Simulation summary

Compound, Symmetry, Functional, States at Fermi level with spin-orbit coupling [per eV per atom]
Cs2Pa2PuTe6, "C2/m, No. 12", r2SCAN+rVV10, 0.64
YAu2Al3, "C2/m, No. 12", DFT-r2SCAN, 0.31